Simulation summary

CsZnScF6 in P312 by SCAN+rVV10 → conventional cell volume (Z = 1) 163.8 Å³, volume per atom 18.20 Å³